We ran r²SCAN + spin-orbit coupling on Cu2HgSnTe2S2 (space group Fmm2) (remark: The undoped crystal's own electrons and holes change the coefficient by 10 μV/K or more up to 10²⁰ per cm³ at 300 K, up to 10²⁰ at 600 K and up to 10²¹ at 900 K, and the second set's often at heavier doping and lower temperature too. Those values, of which some even have their sign reversed, hang on the overlap, and on giving electrons and holes the same relaxation time. r2SCAN can close a real gap. HSE06 gives these bands a gap of 0.23 eV) and found that its intrinsic Seebeck coefficient at room temperature is 6 μV/K, its intrinsic Seebeck coefficient at 600 K is -4 μV/K and its intrinsic Seebeck coefficient at 900 K is -12 μV/K.
We ran r²SCAN + spin-orbit coupling on CuVO4 (space group Imma) (remark: The undoped crystal's own electrons and holes change the coefficient by 10 μV/K or more up to 10¹⁹ per cm³ at 600 K and up to 10²⁰ at 900 K, and the second set's often at heavier doping and lower temperature too. Those values hang on the gap, and on giving electrons and holes the same relaxation time. r2SCAN usually makes a gap too narrow. HSE06 gives these bands a gap of 1.88 eV) and found that its intrinsic Seebeck coefficient at room temperature is 152 μV/K, its intrinsic Seebeck coefficient at 600 K is 96 μV/K and its intrinsic Seebeck coefficient at 900 K is 74 μV/K.
When CsGeTaS5 (space group P-1, no. 2) is calculated with HSE06 + spin-orbit coupling, the intrinsic Seebeck coefficient at 900 K is -659 μV/K.
When rhombohedral BaBiO3 is calculated with HSE06 + spin-orbit coupling, the intrinsic Seebeck coefficient at 600 K is -194 μV/K and the intrinsic Seebeck coefficient at 900 K is -131 μV/K.
We ran HSE06 + spin-orbit coupling on PtBe5 (space group F-43m, no. 216) and found that its intrinsic Seebeck coefficient at room temperature is 223 μV/K, its intrinsic Seebeck coefficient at 600 K is 172 μV/K and its intrinsic Seebeck coefficient at 900 K is 127 μV/K.
We ran HSE06 + spin-orbit coupling on Ag2GeP2 (space group I-42d) and found that its thermoelectric power of the undoped crystal parallel to the a axis at room temperature is -208 μV/K, its thermoelectric power of the undoped crystal parallel to the a axis at 600 K is -148 μV/K, its thermoelectric power of the undoped crystal parallel to the a axis at 900 K is -126 μV/K, its thermoelectric power of the undoped crystal parallel to the c axis at room temperature is 383 μV/K, its thermoelectric power of the undoped crystal parallel to the c axis at 600 K is 244 μV/K and its thermoelectric power of the undoped crystal parallel to the c axis at 900 K is 192 μV/K.
We ran r²SCAN + spin-orbit coupling on enargite-type Cu3PS4 (remark: The undoped crystal's own electrons and holes change the coefficient by 10 μV/K or more up to 10¹⁸ per cm³ at 900 K, and the second set's often at heavier doping and lower temperature too. Those values hang on the gap, and on giving electrons and holes the same relaxation time. r2SCAN usually makes a gap too narrow. HSE06 gives these bands a gap of 2.24 eV) and found that its intrinsic Seebeck coefficient at 900 K is -183 μV/K.
When Ru3Al2Si3 (space group P-1) is calculated with HSE06 + spin-orbit coupling, the S (undoped, highest-σ direction, 300 K) is 470 μV/K, the S (undoped, highest-σ direction, 600 K) is 396 μV/K, the S (undoped, highest-σ direction, 900 K) is 325 μV/K, the intrinsic thermopower along the second most conductive direction at room temperature is 711 μV/K, the intrinsic thermopower along the second most conductive direction at 600 K is 393 μV/K and the intrinsic thermopower along the second most conductive direction at 900 K is 339 μV/K.
When Ga3PTe3 (space group Cm, no. 8) is calculated with HSE06 + spin-orbit coupling, the intrinsic Seebeck coefficient along the least conductive principal axis at room temperature is -639 μV/K, the intrinsic Seebeck coefficient along the least conductive principal axis at 600 K is -454 μV/K and the intrinsic Seebeck coefficient along the least conductive principal axis at 900 K is -380 μV/K.
When Ag3SiP7 (space group P2_1/m, no. 11) is calculated with HSE06 + spin-orbit coupling, the S (undoped, highest-σ direction, 600 K) is 78 μV/K, the S (undoped, highest-σ direction, 900 K) is 76 μV/K, the intrinsic thermopower along the second most conductive direction at 600 K is -478 μV/K, the intrinsic thermopower along the second most conductive direction at 900 K is -336 μV/K, the intrinsic Seebeck coefficient along the least conductive principal axis at 600 K is -126 μV/K and the intrinsic Seebeck coefficient along the least conductive principal axis at 900 K is -89 μV/K.
We ran r²SCAN + spin-orbit coupling on TbS2 (space group P21/c) (remark: The undoped crystal's own electrons and holes change the coefficient by 10 μV/K or more up to 10¹⁸ per cm³ at 600 K and up to 10¹⁹ at 900 K, and the second set's often at heavier doping and lower temperature too. Those values hang on the gap, and on giving electrons and holes the same relaxation time. r2SCAN usually makes a gap too narrow. In the DFT code and without spin-orbit coupling, HSE06 gives these bands a gap of 1.06 eV) and found that its S (undoped, highest-σ direction, 600 K) is 286 μV/K, its S (undoped, highest-σ direction, 900 K) is 224 μV/K, its intrinsic thermopower along the second most conductive direction at 600 K is 41 μV/K, its intrinsic thermopower along the second most conductive direction at 900 K is 44 μV/K, its intrinsic Seebeck coefficient along the least conductive principal axis at 600 K is -608 μV/K and its intrinsic Seebeck coefficient along the least conductive principal axis at 900 K is -447 μV/K.
We ran r²SCAN + spin-orbit coupling on Pr2Ti2O5S2 (space group I4/mmm) (remark: The undoped crystal's own electrons and holes change the coefficient by 10 μV/K or more up to 10¹⁸ per cm³ at 900 K, and the second set's often at heavier doping and lower temperature too. Those values hang on the gap, and on giving electrons and holes the same relaxation time. r2SCAN usually makes a gap too narrow. In the DFT code and without spin-orbit coupling, HSE06 gives these bands a gap of 2.05 eV) and found that its thermoelectric power of the undoped crystal parallel to the a axis at 600 K is 14 μV/K, its thermoelectric power of the undoped crystal parallel to the a axis at 900 K is -65 μV/K, its thermoelectric power of the undoped crystal parallel to the c axis at 600 K is 1360 μV/K and its thermoelectric power of the undoped crystal parallel to the c axis at 900 K is 928 μV/K.
We ran HSE06 + spin-orbit coupling on WNiP2 (space group P6_3/mmc, no. 194) and found that its thermoelectric power of the undoped crystal parallel to the a axis at room temperature is -11 μV/K, its thermoelectric power of the undoped crystal parallel to the a axis at 600 K is -20 μV/K, its thermoelectric power of the undoped crystal parallel to the a axis at 900 K is -27 μV/K and its thermoelectric power of the undoped crystal parallel to the c axis at 900 K is 21 μV/K.
We ran r²SCAN + spin-orbit coupling on In2AlSb3 (space group I-4m2, no. 119) (remark: The undoped crystal's own electrons and holes change the coefficient by 10 μV/K or more up to 10¹⁹ per cm³ at 900 K, and the second set's often at heavier doping and lower temperature too. Those values hang on the gap, and on giving electrons and holes the same relaxation time. r2SCAN usually makes a gap too narrow. HSE06 gives these bands a gap of 0.70 eV) and found that its thermoelectric power of the undoped crystal parallel to the a axis at room temperature is -604 μV/K, its thermoelectric power of the undoped crystal parallel to the a axis at 600 K is -331 μV/K, its thermoelectric power of the undoped crystal parallel to the a axis at 900 K is -254 μV/K, its thermoelectric power of the undoped crystal parallel to the c axis at 600 K is -303 μV/K and its thermoelectric power of the undoped crystal parallel to the c axis at 900 K is -215 μV/K.
When TlSe-type InGaTe2 (space group I4/mcm) is calculated with HSE06 + spin-orbit coupling, the intrinsic Seebeck coefficient at room temperature is 64 μV/K, the intrinsic Seebeck coefficient at 600 K is 25 μV/K and the intrinsic Seebeck coefficient at 900 K is -6 μV/K.
We ran HSE06 + spin-orbit coupling on Cd2SnGeP4 (space group I-4, no. 82) and found that its thermoelectric power of the undoped crystal parallel to the a axis at 900 K is -488 μV/K and its thermoelectric power of the undoped crystal parallel to the c axis at 900 K is -468 μV/K.